{"compound": "trigonal Ca4AuSb3", "space_group": "P-31m, #162", "method": "DFT-r2SCAN", "net magnetic moment [μB/formula unit]": 0.00}
{"compound": "triclinic MnIn14TcO24", "space_group": "P-1, #2", "method": "DFT-r2SCAN", "remark": "the magnetic order is undecided", "magnetic moment per formula unit [μB]": 1.99}